Task: estimate the HSE06 result for O6SnTiZn2 in R3 (using the Zn2HfSnO6 cell parameters).
Answer: wavenumber of the lowest-lying optical phonon at the Brillouin zone centre (negative if imaginary) 67.76 cm⁻¹

Task: estimate the PBEsol result for MgPd2SrZn2 in P-3m1.
Answer: wavenumber of the lowest-lying optical phonon at the Brillouin zone centre (negative if imaginary) 58.17 cm⁻¹